Calculated properties

YInSn2Cl8 [P-1] / r2SCAN+rVV10 / calculated minimum vertical gap between the valence and conduction bands 3.17 eV / calculated fundamental gap including spin–orbit effects 2.98 eV
trigonal LiBiMnCl$_6$ [No. 163] / HSE06 / calculated minimum vertical gap between the valence and conduction bands 4.71 eV / calculated fundamental gap including spin–orbit effects 3.69 eV